Computed values

- CaCuO2 [P4/mmm], gap: G0W0, wavelength: 248, period: 100, width: 30, height: 150: r2SCAN with the gap of VASP's G₀W₀@r2SCAN, with independent particles film's refractive index n at 248 nm 1.85, film's extinction coefficient k at 248 nm 0.65